Calculated properties

Ca2Ir4CuGe3 [P-4m2], 193Ir Mössbauer spectrum / r2SCAN / site-averaged isomer shift δIS (rel. to Ir metal): 0.19 mm/s
vacancy-ordered double perovskite Cs₂PdI₆ / r2SCAN+rVV10 / compression modulus: 15 GPa
La2AsO2 [I4/mmm] / r2SCAN / La 5d orbital occupancy per atom: 1.3 / DOS-weighted average of E − EF over occupied La 5d states: -3.30 eV / La 4f orbital occupancy per atom: 0.2 / DOS-weighted average of E − EF over occupied La 4f states: -2.63 eV / As 4s orbital occupancy per atom: 1.7 / DOS-weighted average of E − EF over occupied As 4s states: -9.42 eV
ScRuCuGa [F-43m] / r2SCAN / mean Bader basin volume V_Bader of Sc: 9.8 Å³ / mean Bader basin volume V_Bader of Ru: 20.3 Å³ / mean Bader basin volume V_Bader of Cu: 14.3 Å³ / mean Bader basin volume V_Bader of Ga: 14.3 Å³